powellite (calcium molybdenum oxide) | r2SCAN+D4 | total (electronic + ionic) dielectric constant: 11; vs experiment: static permittivity = 10.8 (ceramic, at microwave frequency)
RhSi(110)/AlGaAs2(112) [zincblende (110)] junction | r2SCAN+rVV10 | shortest distance across the interface: 2.35 Å | interface dipole (ID): 0.45 eV
NbAs2(20-1)/Ba3As14(001) junction | r2SCAN+rVV10 | shortest distance across the interface: 2.41 Å | interface dipole (ID): 0.145 eV
HfZrSn2S8 [P21/m], 2 + 2 superlattice | rev-vdW-DF2 | R at 589 nm: 33.64 % | refractive index n (λ = 589 nm): 3.406 | optical extinction coefficient at a wavelength of 589 nm: 1.057 | refractive index n (λ = 193 nm): 2.029 | optical extinction coefficient at a wavelength of 193 nm: 2.495